Simulation summary

r²SCAN predicts that tetragonal ordered BeTe0.5S0.5 (I-42d) (at 300 kelvin) has a median free path (heat carriers) of 360 nm, a median speed (heat carriers) of 3.2 km/s and a median lifetime (heat carriers) of 110 ps.
r²SCAN predicts that rankinite (Ca3O7Si2) (at 300 kelvin) has a median free path (heat carriers) of 12 nm, a median speed (heat carriers) of 3.6 km/s and a median lifetime (heat carriers) of 3.4 ps.
r²SCAN gives rhombohedral Cr2S3 (R-3) (at 300 kelvin) a median free path (heat carriers) of 82 nm, a median speed (heat carriers) of 3.3 km/s and a median lifetime (heat carriers) of 25 ps.
r²SCAN predicts that hexagonal Al5Rh2 (P63/mmc) (at 300 kelvin) has a median free path (heat carriers) of 44 nm, a median speed (heat carriers) of 3.5 km/s and a median lifetime (heat carriers) of 9.4 ps.
r²SCAN predicts that cubic Co3S4 (Fd-3m) (at 600 kelvin) has a median free path (heat carriers) of 70 nm, a median speed (heat carriers) of 3.5 km/s and a median lifetime (heat carriers) of 18 ps.
r²SCAN gives rhombohedral HfNb3O6 (R-3) (at 300 kelvin) a median free path (heat carriers) of 140 nm, a median speed (heat carriers) of 3.3 km/s and a median lifetime (heat carriers) of 39 ps.
r²SCAN gives In2GeS4 (Pnma) (at 600 K) a median free path (heat carriers) of 12 nm, a median speed (heat carriers) of 1.8 km/s and a median lifetime (heat carriers) of 7.0 ps.
r²SCAN gives hexagonal Nb3S6Y (P63/mcm) (at 300 kelvin) a median free path (heat carriers) of 66 nm, a median speed (heat carriers) of 3.3 km/s and a median lifetime (heat carriers) of 19 ps.
r²SCAN predicts that orthorhombic Mg3O8Ta2 (Cmce) (at 300 kelvin) has a median free path (heat carriers) of 80 nm, a median speed (heat carriers) of 3.1 km/s and a median lifetime (heat carriers) of 24 ps.
r²SCAN+U predicts that rhombohedral CuFeO2 (at 600 kelvin) has a median free path (heat carriers) of 29 nm, a median speed (heat carriers) of 3.8 km/s and a median lifetime (heat carriers) of 7.7 ps.
r²SCAN predicts that LaFeN2 (P3121) (at 300 K) has a median free path (heat carriers) of 93 nm, a median speed (heat carriers) of 3.0 km/s and a median lifetime (heat carriers) of 31 ps.